First-principles data

monoclinic Nb2 Pt1 Te6 (space group C2/m) was studied in r2SCAN+rVV10, where its layer thickness between outermost nuclei equals 4.20 Å, its layer spacing in the crystal equals 6.79 Å and its shortest contact between layers equals 3.77 Å. trigonal Co2 La6 Ni1 (space group P-31m) was studied in r2SCAN+rVV10, where its layer thickness between outermost nuclei equals 2.84 Å, its layer strain when freed equals 2.4 %, its layer spacing in the crystal equals 6.61 Å and its shortest contact between layers equals 4.21 Å. Within r2SCAN+rVV10, orthorhombic H1 Sc1 Se2 (space group Pmn21) is found to have a layer thickness between outermost nuclei of 6.51 Å, a layer spacing in the crystal of 8.13 Å and a shortest contact between layers of 3.03 Å. rhombohedral Ca2 La1 Si2 Zn2 (space group R-3m) was studied in r2SCAN+rVV10, where its layer thickness between outermost nuclei equals 8.33 Å, its layer strain when freed equals 0.2 %, its layer spacing in the crystal equals 11.86 Å and its shortest contact between layers equals 4.16 Å.